crystal	symmetry	system	theory	result
ScNbCo4	F-43m	+2% biaxial strain in the (110) plane, other dimensions held	hybrid DFT (HSE06)	lowest ω_opt(Γ) (< 0 if imaginary) 46.65 1/cm
HfAs₂O₆F₂	P-3m1	-	rVV10	lowest ω_opt(Γ) (< 0 if imaginary) -45.79 1/cm
Sc₂TiSe₄	Cmmm	-	PET-OMat-S (machine-learned potential)	lowest ω_opt(Γ) (< 0 if imaginary) 75.06 1/cm
Ni₂CuGa₃	P-3m1	at the lattice parameters of Ni₂CuAl₃	hybrid DFT (HSE06)	lowest ω_opt(Γ) (< 0 if imaginary) 88.19 1/cm
Ba3Lu4O9	R32	+1% biaxial strain in the (0001) plane	DFT (r2SCAN)	lowest ω_opt(Γ) (< 0 if imaginary) 25.53 1/cm; average high-frequency dielectric constant 4.007; mean long-wavelength refractive index 2.002; birefringence Δn (ne − no) 0.035
ZrRuRhGa	F-43m	-	HISS	lowest ω_opt(Γ) (< 0 if imaginary) 188.2 1/cm
Nb₄CrN₅	I4/m	-	DFT (r2SCAN)	lowest ω_opt(Γ) (< 0 if imaginary) 125.7 1/cm
HfIr₃	Pm-3m	-	DFT-PBEsol	lowest ω_opt(Γ) (< 0 if imaginary) 134.3 1/cm
Hf₂ZrPbO₈	P-42m	-	PET-OMat-S (machine-learned potential)	lowest ω_opt(Γ) (< 0 if imaginary) -101.7 1/cm
Na₂PdS₂	Immm	-	DFT-PBEsol	lowest ω_opt(Γ) (< 0 if imaginary) 99.21 1/cm
Sc₂RuCu₂	I4/mmm	-	hybrid DFT (HSE06)	lowest ω_opt(Γ) (< 0 if imaginary) 124.9 1/cm
Sr₂SeH₂	I4/mmm	-	PET-MAD-S 1.6+D3(BJ) (machine-learned potential)	lowest ω_opt(Γ) (< 0 if imaginary) 104.8 1/cm
SrNiCoSn₂	P4/nmm	-	PET-OMat-S (machine-learned potential)	lowest ω_opt(Γ) (< 0 if imaginary) -28.52 1/cm
BiSbOS₂	Ima2	-	SevenNet-0 (machine-learned potential)	lowest ω_opt(Γ) (< 0 if imaginary) -111.8 1/cm
C₂H₆Hg₂O₆S₂	C2/c	P = 3 GPa	r2SCAN+D3(BJ)	lowest ω_opt(Γ) (< 0 if imaginary) 29.53 1/cm
ordered Si₀.₁₂₅Ge₀.₈₇₅	P-4m2	uniaxial [110] strain of -1%	GFN1-xTB (tight binding)	lowest ω_opt(Γ) (< 0 if imaginary) 53.80 1/cm
BaGeF₄	Amm2	-	DFT-PBEsol	lowest ω_opt(Γ) (< 0 if imaginary) 72.60 1/cm; average high-frequency dielectric constant 2.668; mean long-wavelength refractive index 1.633
YScTe	P4/nmm	-	DFT-PBEsol	lowest ω_opt(Γ) (< 0 if imaginary) 84.64 1/cm; ρab (phonon-limited, 300 K) 33.77 μΩ cm; ρph(300 K) along c 60.01 μΩ cm; electron-phonon interaction constant lambda 0.348; electron mean free path at 300 K 4.388 nm
TaRh₂B₄	Immm	-	DFT-PBEsol	lowest ω_opt(Γ) (< 0 if imaginary) 116.2 1/cm
CGeSi₃	R3m	-	DFT-PBEsol	lowest ω_opt(Γ) (< 0 if imaginary) 55.98 1/cm
TaB₂F₈	C2/m	-	HSE06+D3(BJ)	lowest ω_opt(Γ) (< 0 if imaginary) 56.72 1/cm
gurimite (Ba₃V₂O₈)	-	uniaxial [1-100] strain of -0.75%	DFT-PBEsol	lowest ω_opt(Γ) (< 0 if imaginary) 30.30 1/cm; average high-frequency dielectric constant 4.039; mean long-wavelength refractive index 2.010
Sn3Ge2Si7	P3m1	-	PET-OMat-S (machine-learned potential)	lowest ω_opt(Γ) (< 0 if imaginary) 41.53 1/cm
In₃TlAl₂Sb₆	Pmm2	-	PET-MAD-S 1.6 (machine-learned potential)	lowest ω_opt(Γ) (< 0 if imaginary) 28.32 1/cm
ScAgZnAl	F-43m	at the lattice parameters of ScCuZnAl	DFT-PBEsol	lowest ω_opt(Γ) (< 0 if imaginary) 146.9 1/cm; electron-phonon interaction constant lambda 0.259; electron mean free path at 300 K 12.20 nm
Fr3CsPt2H4	Amm2	-	DFT-PBEsol	lowest ω_opt(Γ) (< 0 if imaginary) 20.32 1/cm
H	I4/mmm	-	rVV10	lowest ω_opt(Γ) (< 0 if imaginary) 196.7 1/cm
PbWO3	Pm-3m	-	HSE12	lowest ω_opt(Γ) (< 0 if imaginary) 50.79 1/cm
LiYPtPb	F-43m	at the lattice parameters of LiYPtSn	DFT-PBEsol	lowest ω_opt(Γ) (< 0 if imaginary) 116.2 1/cm; birefringence Δn (ne − no) 0.000
RbMgSbCl6	P312	-	PET-OMat-S (machine-learned potential)	lowest ω_opt(Γ) (< 0 if imaginary) 36.85 1/cm
ZnHgS2	Pmn21	+1.5% biaxial strain in the (001) plane, other dimensions held	PET-OMAD-S (machine-learned potential)	lowest ω_opt(Γ) (< 0 if imaginary) 22.82 1/cm
In₄Al₃As₂Sb₅	R3m	uniaxial [0001] strain of +2%	DFT-PBEsol	lowest ω_opt(Γ) (< 0 if imaginary) 22.77 1/cm